| Compound | Space group | Method | Result |
|---|---|---|---|
| Ru6PdNiSi4 | Pm | PET-OMat-S (machine-learned potential) | volume of the conventional unit cell 157.6 Å³; number of atoms in the cell 12 |
| Lu3As5O12 | P1 | HSE06 | volume of the conventional unit cell (40 atoms) 572.0 Å³; volume per atom 14.30 Å³ |